First-principles data

Within r²SCAN, ScTa3BeC4 in P3m1, no. 156 is found to have a volume of the conventional unit cell of 96.84 Å³ and a number of formula units Z of 1.